{"compound": "PuMnBaO6", "space_group": "P-31c, no. 163", "method": "r2SCAN+U", "local magnetic moment on Mn [μ_B]": 2.60, "local magnetic moment on Pu [μ_B]": 2.18}
{"compound": "V4Fe3Co", "space_group": "P4/mmm", "method": "DFT (r2SCAN)", "local magnetic moment on Co [μ_B]": -1.41}
{"compound": "In2RhSc6", "space_group": "P-62m, no. 189", "method": "DFT (r2SCAN)", "local magnetic moment on Rh [μ_B]": 0.08, "local magnetic moment on In [μ_B]": -0.06}
{"compound": "YFe6Al6", "space_group": "Immm", "method": "DFT (r2SCAN)", "local magnetic moment on Y [μ_B]": -0.18}
{"compound": "PdFeLi4O6", "space_group": "C2, no. 5", "method": "r2SCAN+U", "local magnetic moment on Fe [μ_B]": 3.40}
{"compound": "NbRuSr2O6", "space_group": "I4/m, no. 87", "method": "DFT (r2SCAN)", "local magnetic moment on Ru [μ_B]": 0.63, "local magnetic moment on Nb [μ_B]": -0.05}
{"compound": "SnRh4Mn3", "space_group": "I4/mmm, no. 139", "method": "DFT (r2SCAN)", "local magnetic moment on Rh [μ_B]": 0.48, "local magnetic moment on Sn [μ_B]": -0.04}
{"compound": "RhNi8Se8", "space_group": "Fm-3m, no. 225", "method": "DFT (r2SCAN)", "local magnetic moment on Ni [μ_B]": 0.23, "local magnetic moment on Rh [μ_B]": 0.18}
{"compound": "RhCa8", "space_group": "Fm-3m, no. 225", "method": "DFT (r2SCAN)", "local magnetic moment on Rh [μ_B]": 0.05}
{"compound": "MgCa2Si2", "space_group": "P4/mbm, no. 127", "method": "DFT (r2SCAN)", "local magnetic moment on Ca [μ_B]": 0.05, "local magnetic moment on Mg [μ_B]": 0.04}
{"compound": "Li3Cu2PtO6", "space_group": "C2/m", "method": "DFT (r2SCAN)", "local magnetic moment on Cu [μ_B]": 0.83, "local magnetic moment on Pt [μ_B]": 0.07}
{"compound": "TiVS4", "space_group": "C2/m", "method": "r2SCAN+rVV10", "local magnetic moment on Ti [μ_B]": 0.10, "local magnetic moment on V [μ_B]": 1.07}
{"compound": "Sn2Sc5Sb", "space_group": "I4/mcm, no. 140", "method": "DFT (r2SCAN)", "local magnetic moment on Sb [μ_B]": -0.05}
{"compound": "Eu(NO3)3", "space_group": "P21/c", "method": "r2SCAN+rVV10", "local magnetic moment on Eu [μ_B]": 6.04}
{"compound": "GaPt4Fe3", "space_group": "Pmmm, no. 47", "method": "DFT (r2SCAN)", "local magnetic moment on Ga [μ_B]": -0.05}
{"compound": "Zn3CuRb4F12", "space_group": "I4/mmm, no. 139", "method": "r2SCAN+U", "local magnetic moment on Cu [μ_B]": 0.81}
{"compound": "Ir12Ru3Cr", "space_group": "P4/mmm, no. 123", "method": "DFT (r2SCAN)", "local magnetic moment on Cr [μ_B]": 2.47}
{"compound": "RuNiLa", "space_group": "Imma, no. 74", "method": "DFT (r2SCAN)", "local magnetic moment on Ni [μ_B]": 0.15, "local magnetic moment on Ru [μ_B]": 0.05}
{"compound": "Na3Tl3IrO8", "space_group": "R-3m", "method": "DFT (r2SCAN)", "local magnetic moment on Ir [μ_B]": 0.52}
{"compound": "Ni12Cr3W", "space_group": "P4/mmm, no. 123", "method": "DFT (r2SCAN)", "local magnetic moment on W [μ_B]": 0.11}
{"compound": "Eu2PBr", "space_group": "R-3m, no. 166", "method": "r2SCAN+rVV10", "local magnetic moment on Eu [μ_B]": 6.80, "local magnetic moment on P [μ_B]": -0.12}
{"compound": "Sc5GeBi2", "space_group": "Pnma, no. 62", "method": "DFT (r2SCAN)", "local magnetic moment on Ge [μ_B]": -0.05}
{"compound": "IrLaCaO6", "space_group": "P-31c, no. 163", "method": "DFT (r2SCAN)", "local magnetic moment on Ir [μ_B]": 0.77, "local magnetic moment on O [μ_B]": 0.12}
{"compound": "EuPb2SbO6", "space_group": "R-3, no. 148", "method": "DFT (r2SCAN)", "local magnetic moment on Eu [μ_B]": 5.95}